DFT results

Crystal, Symmetry, Theory, Isochoric heat capacity (50 K) [J/(mol K)], Isochoric heat capacity (100 K) [J/(mol K)], Isochoric heat capacity (200 K) [J/(mol K)], Isochoric heat capacity (298 K) [J/(mol K)], Isochoric heat capacity (600 K) [J/(mol K)], Isochoric heat capacity (1000 K) [J/(mol K)]
Ca4As2Se, #227, r²SCAN+rVV10, 54.6, 116.2, 155.4, 165.9, 172.2, 173.6